Calculated properties

C15 NdPt₂ | DFT (r2SCAN) | Nd 5d PDOS at EF (states/eV/Nd atom): 0.31 | Pt 5d PDOS at EF (states/eV/Pt atom): 0.15
tetragonal Ga₂GeNb₅ [I4/mcm, tetragonal] | DFT (r2SCAN) | Nb 4d PDOS at EF (states/eV/Nb atom): 0.57 | Ga 4s PDOS at EF (states/eV/Ga atom): 0.021 | Ga 4p PDOS at EF (states/eV/Ga atom): 0.14 | Ge 4s PDOS at EF (states/eV/Ge atom): 0.012 | Ge 4p PDOS at EF (states/eV/Ge atom): 0.081
monoclinic Bi₃La₆Se₂Te [C2/m, monoclinic] | r2SCAN+rVV10 | Se 4p PDOS at EF (states/eV/Se atom): 0.044
orthorhombic C₄HfNb₃ [Cmmm, orthorhombic] | DFT (r2SCAN) | Hf 5d PDOS at EF (states/eV/Hf atom): 0.21 | Nb 4d PDOS at EF (states/eV/Nb atom): 0.58 | C 2p PDOS at EF (states/eV/C atom): 0.18
tetragonal Cu₂Ga₂Hf₂NiPd [P4̄m2, tetragonal] | DFT (r2SCAN) | Hf 5d PDOS at EF (states/eV/Hf atom): 0.59 | Ni 3d PDOS at EF (states/eV/Ni atom): 0.40 | Pd 4d PDOS at EF (states/eV/Pd atom): 0.15 | Cu 3d PDOS at EF (states/eV/Cu atom): 0.12 | Ga 4s PDOS at EF (states/eV/Ga atom): 0.013 | Ga 4p PDOS at EF (states/eV/Ga atom): 0.21
Lu15ZrO24 [C2] | DFT (r2SCAN) | Lu 5d PDOS at EF (states/eV/Lu atom): 0.15 | Lu 4f PDOS at EF (states/eV/Lu atom): 0.001 | Zr 4d PDOS at EF (states/eV/Zr atom): 2.43 | O 2p PDOS at EF (states/eV/O atom): 0.039
tetragonal AuLaPdSn₂ [I4̄m2, tetragonal] | DFT (r2SCAN) | La 5d PDOS at EF (states/eV/La atom): 0.63 | La 4f PDOS at EF (states/eV/La atom): 0.11 | Pd 4d PDOS at EF (states/eV/Pd atom): 0.22 | Au 5d PDOS at EF (states/eV/Au atom): 0.084 | Sn 5s PDOS at EF (states/eV/Sn atom): 0.046 | Sn 5p PDOS at EF (states/eV/Sn atom): 0.30
rhombohedral Ag₂Ba₄Ga [R3̄m, rhombohedral] | DFT (r2SCAN) | Ba 5d PDOS at EF (states/eV/Ba atom): 0.58 | Ag 4d PDOS at EF (states/eV/Ag atom): 0.029 | Ga 4s PDOS at EF (states/eV/Ga atom): 0.017 | Ga 4p PDOS at EF (states/eV/Ga atom): 1.34
rhombohedral Co₁₀CrFe₄Ge₅ [R3̄m, rhombohedral] | DFT (r2SCAN) | Cr 3d PDOS at EF (states/eV/Cr atom): 0.96 | Fe 3d PDOS at EF (states/eV/Fe atom): 0.055 | Co 3d PDOS at EF (states/eV/Co atom): 0.14 | Ge 4s PDOS at EF (states/eV/Ge atom): 0.028 | Ge 4p PDOS at EF (states/eV/Ge atom): 0.18
orthorhombic ordered TaGa₀.₅Al₀.₅ [Cmcm, orthorhombic] | DFT (r2SCAN) | Ta 5d PDOS at EF (states/eV/Ta atom): 0.68 | Ga 4s PDOS at EF (states/eV/Ga atom): 0.015 | Ga 4p PDOS at EF (states/eV/Ga atom): 0.18 | Al 3p PDOS at EF (states/eV/Al atom): 0.067
CuMg2GeSe4 [I-42m] | r2SCAN+rVV10 | Cu 3d PDOS at EF (states/eV/Cu atom): 0.31 | Ge 4s PDOS at EF (states/eV/Ge atom): 0.71 | Ge 4p PDOS at EF (states/eV/Ge atom): 0.064 | Se 4p PDOS at EF (states/eV/Se atom): 0.49
monoclinic Ir₄La₃Zr₇ [C2/m, monoclinic] | DFT (r2SCAN) | La 5d PDOS at EF (states/eV/La atom): 0.87 | La 4f PDOS at EF (states/eV/La atom): 0.094 | Zr 4d PDOS at EF (states/eV/Zr atom): 0.97 | Ir 5d PDOS at EF (states/eV/Ir atom): 0.25
La3Pd8Au [R3m] | DFT (r2SCAN) | La 5d PDOS at EF (states/eV/La atom): 0.39 | La 4f PDOS at EF (states/eV/La atom): 0.035 | Pd 4d PDOS at EF (states/eV/Pd atom): 0.13 | Au 5d PDOS at EF (states/eV/Au atom): 0.025
tetragonal B₁₄La₄Ni [P4/mnc, tetragonal] | DFT (r2SCAN) | La 5d PDOS at EF (states/eV/La atom): 0.24 | La 4f PDOS at EF (states/eV/La atom): 0.050 | Ni 3d PDOS at EF (states/eV/Ni atom): 0.42 | B 2p PDOS at EF (states/eV/B atom): 0.098
trigonal AgBr₆NaSb [P312, trigonal] | r2SCAN+rVV10 | Ag 4d PDOS at EF (states/eV/Ag atom): 0.82 | Sb 5s PDOS at EF (states/eV/Sb atom): 0.77 | Sb 5p PDOS at EF (states/eV/Sb atom): 0.012 | Br 4p PDOS at EF (states/eV/Br atom): 0.60
Ba3GaSn2O9 [P-3m1] | DFT (r2SCAN) | Ba 5d PDOS at EF (states/eV/Ba atom): 0.032 | Ga 4s PDOS at EF (states/eV/Ga atom): 0.00 | Ga 4p PDOS at EF (states/eV/Ga atom): 0.008 | Sn 5s PDOS at EF (states/eV/Sn atom): 0.00 | Sn 5p PDOS at EF (states/eV/Sn atom): 0.009 | O 2p PDOS at EF (states/eV/O atom): 0.66